Calculated properties

[r²SCAN] LaHfCu (space group No. 129): energy above hull = 64 meV/atom, cohesive energy = 4.80 eV/atom, states at Fermi level = 0.88 per eV per atom, unenhanced Sommerfeld coefficient = 6.21 mJ/(mol K²), density = 9.15 g/cm³, formation energy with spin-orbit coupling = -0.072 eV/atom
[PBEsol+DMFT] B19 TiPt: electronic heat capacity coefficient γ = 5.752 mJ/(mol K²)
[r2SCAN+rVV10] Cu3SbTe4 (space group Pmn21): energy above hull = 39 meV/atom, cohesive energy = 3.20 eV/atom, states at Fermi level = 0.39 per eV per atom, unenhanced Sommerfeld coefficient = 7.28 mJ/(mol K²), density = 6.24 g/cm³, formation energy with spin-orbit coupling = -0.051 eV/atom
[PBEsol+DMFT] Ba2CuAuO4 (space group No. 123) (remark: doubtful: the cells may be in different spin or electronic states, so their differences needn't come from the stated change): electronic heat capacity coefficient γ = 23.592 mJ/(mol K²)
[r²SCAN] Cu5Zn7 (space group No. 12): energy above hull = 48 meV/atom, cohesive energy = 2.55 eV/atom, states at Fermi level = 0.25 per eV per atom, unenhanced Sommerfeld coefficient = 7.2 mJ/(mol K²), density = 8.44 g/cm³
[r²SCAN] PbBrF (space group P4/nmm): isochoric heat capacity (50 K) = 37.2 J/(mol K), isochoric heat capacity (100 K) = 57.6 J/(mol K), isochoric heat capacity (200 K) = 69.3 J/(mol K), isochoric heat capacity (298 K) = 72.3 J/(mol K), isochoric heat capacity (600 K) = 74.1 J/(mol K), isochoric heat capacity (1000 K) = 74.7 J/(mol K)
[a learned potential, harmonic, on a structure that the potential relaxed and DFT didn't] Li2ZrWO6 (space group No. 146): ratio of the lowest phonon gap's upper edge to its lower (1 if there is no gap) by a learned potential = 1.12, zero-point energy by a learned potential = 70.5 meV per atom, vibrational entropy at 298 K by a learned potential = 177 J/(mol K)
[r2SCAN+U] Ba2SrFe2O6 (space group No. 139): vibrational entropy (50 K) = 19 J/(mol K), vibrational entropy (100 K) = 70 J/(mol K), vibrational entropy (200 K) = 178 J/(mol K), vibrational entropy (298 K) = 265 J/(mol K), vibrational entropy (600 K) = 440 J/(mol K), vibrational entropy (1000 K) = 576 J/(mol K)